crystal & symmetry & system & theory & remark & result \\
\hline
Ti₃In₅ & #11 & - & DFT (r2SCAN) & - & Ti 3d projected DOS at the Fermi level (states/eV per Ti atom) 1.04; In 5s projected DOS at the Fermi level (states/eV per In atom) 0.035; In 5p projected DOS at the Fermi level (states/eV per In atom) 0.16 \\
Bi₃AsS₃ & #11 & electrons & r²SCAN + SOC & The undoped crystal's own electrons and holes change the coefficient by 10 μV/K or more up to 10¹⁹ per cm³ at 300 K, up to 10¹⁹ at 600 K and up to 10²⁰ at 900 K, and the second set's often at heavier doping and lower temperature too. Those values, of which some even have their sign reversed, hang on the gap, and on giving electrons and holes the same relaxation time. r2SCAN usually makes a gap too narrow. HSE06 gives these bands a gap of 0.05 eV & Seebeck coefficient at 600 K and a carrier concentration of 1e+18 cm⁻³ 29 uV/K; Seebeck coefficient at 600 K and a carrier concentration of 1e+19 cm⁻³ -28 uV/K; Seebeck coefficient at 600 K and a carrier concentration of 1e+20 cm⁻³ -119 uV/K \\
Ba₂VS₃F₂ & #62 & at 600 K & DFT (r2SCAN) & - & wavenumber below which modes carry 50% of the heat in a polycrystal with 100 nm grains 43 cm-1; wavenumber below which modes carry 90% of the heat in a polycrystal with 100 nm grains 167 cm-1 \\
Cccm SrGa2Te4(110) on P63/mmc WSe2(0001), fit 2 & - & - & r²SCAN+rVV10 with HSE06 band edges & - & VBO (SrGa₂Te₄ − WSe₂) -0.799 eV; CBO (SrGa₂Te₄ − WSe₂) -1.37 eV \\
Ca2Ru3O8 & C2/m & - & DFT (r2SCAN) & - & DOS near EF (about ±0.4 eV) 0.341 states/eV per atom; spin polarization near EF -59.78 %; maximum spin magnetic moment on a single atom 1.282 Bohr magnetons \\
Y₂Rh₅GeB₂ & #127 & - & DFT (r2SCAN) & - & ⟨q_Bader⟩(Y) 1.70 e; ⟨q_Bader⟩(Rh) -0.60 e; ⟨q_Bader⟩(Ge) 0.03 e; ⟨q_Bader⟩(B) -0.23 e \\
rock-salt magnesium oxide & - & interstitial As (Asᵢ) diffusion, q=-1 & RPA+ on r²SCAN's orbitals & this method missed its lab check & migration barrier in all three dimensions 1.03 eV \\
BaPt₂Ge₂ & #63 & - & DFT (r2SCAN) & - & real part of the dielectric function at 633 nm 1.2; absorptive part ε2 of the complex permittivity for 633 nm light 22 \\
CuSbS & #62 & - & DFT (r2SCAN) & - & DOS at EF with SOC 0.016 per eV per atom \\
EuHg & #166 & - & DFT-PBEsol & - & crystal density 9.359 g/cm^3; average nearest-neighbor distance 3.194 angstrom; a 4.109 angstrom; lattice constant c 12.83 angstrom; closest interatomic contact involving mercury 3.194 angstrom \\
rutile germanium dioxide & - & interstitial P (Pᵢ) diffusion, q=+5 & RPA+ on HSE06's orbitals & r2SCAN's barrier changed by +0.40 eV from the smaller supercell to the larger, so it may not be converged in the cell's size; r2SCAN's value in the smaller cell, where this and the later corrections are taken, differs from the larger cell's by 0.40 eV; this method missed its lab check & Em along [0 0 1] 1.73 eV \\
12R-Rb₂LiFeF₆ & #166 & - & r²SCAN+U & - & theoretical Eg^dir 3.50 eV \\
CoPtF₆ & #163 & - & r²SCAN+U & - & net magnetization 0.38 μB per atom \\
BaIrO₂ & #63 & - & hybrid DFT (HSE06) & - & largest absolute integrated magnetization in any Ir atomic sphere 0.25 Bohr magnetons \\
LiPd₅Tl₂ & #139 & - & DFT (r2SCAN) & - & shortest Li–Pd bond length 2.82 angstrom; Pd–Pd nearest-neighbor distance 2.82 angstrom; shortest Pd–Tl bond length 2.82 angstrom \\
TiSi2O6 & Pbca & Si and Ti on each other's sites, charge: 0 & DFT (r2SCAN) & - & antisite pair formation energy (nearby sites) 0.22 eV \\